{"formula": "MoAt3", "sg": "P63/mcm, hexagonal", "xc": "r²SCAN+rVV10", "magnitude of ms(Mo) with SOC [μB]": 2.21}